DFT results

## Ca4NdO(BO3)3 (Cm)
DFT-r2SCAN results
heat of formation: -3.21 eV atom⁻¹

## Ti4As3 (I-43d)
DFT-r2SCAN results
heat of formation: -0.99 eV atom⁻¹

## ZnPd2Ca (R-3m)
DFT-r2SCAN results
heat of formation: -0.62 eV atom⁻¹

## TlSe-type TlInS2 (I4/mcm)
r2SCAN+rVV10 results
heat of formation: -0.68 eV atom⁻¹

## Ni7Ti5 (P-3m1)
DFT-r2SCAN results
heat of formation: -0.34 eV atom⁻¹

## Pu2RuPt3Si4 (P-4m2)
DFT-r2SCAN results
heat of formation: -1.03 eV atom⁻¹

## Sb5O7I (P2_1/c)
DFT-r2SCAN results
heat of formation: -1.30 eV atom⁻¹

## MgAl2O4 (Pnma)
DFT-r2SCAN results
heat of formation: -3.17 eV atom⁻¹
measured: MgAl2O4 (spinel, Fd-3m): formation enthalpy -552.6 kcal/mol, or -3.423 eV/atom (298.15 K, equilibrium)